Q: What does r2SCAN give for NaSrCuF6 in P312?
A: The energy of formation is -2.8 eV per atom.

Q: What does r2SCAN give for K2NaCoH6 in Fm-3m?
A: The energy of formation is -0.3 eV per atom.

Task: estimate the r2SCAN+rVV10 result for Na2SrCl4 in Cmcm.
Answer: energy of formation -2.5 eV per atom

Q: What does r2SCAN give for RbNbO3 in R3m?
A: The energy of formation is -2.7 eV per atom.

Q: What does HSE06 give for Ta3WO6 in R3 (remark: doubtful: it includes the strain energy of another functional's geometry)?
A: The energy of formation is -1.9 eV per atom.

Q: What does PBEsol give for Sn3AuN in Pm-3m?
A: The energy of formation is 0.4 eV per atom.

Task: estimate the PET-OMat-S (machine-learned potential) result for Ni3GeS4 in Pc.
Answer: energy of formation -0.3 eV per atom

Q: What does LDA give for Li2Ca2PAs in P-6m2?
A: The energy of formation is -1.1 eV per atom.